Compound & Space group & System & Method & Result \\
\hline
beta-gallium(III) oxide & C2/m & N–N complex (N$_{\mathrm{O}}$–N$_{\mathrm{O}}$) & HSE06 hybrid DFT & (+2/+3) triple donor level above the valence band 1.55 eV; (+2/+3) triple donor level below the conduction band 2.64 eV; (0/+2) transition level above the valence band 1.87 eV; (0/+2) transition level below the conduction band 2.31 eV; (−2/0) transition level above the valence band 3.67 eV; (−2/0) transition level below the conduction band 0.52 eV \\
LaMgO$_{6}$SrTa & Pc & Ti-for-Ta substitution (Ti$_{\mathrm{Ta}}$) & r²SCAN with HSE06 band edges & acceptor ionization energy (−1/0) 1.20 eV; (−1/0) acceptor level below the conduction band 4.60 eV; (−2/−1) double acceptor level above the valence band 5.17 eV; (−2/−1) double acceptor level below the conduction band 0.63 eV \\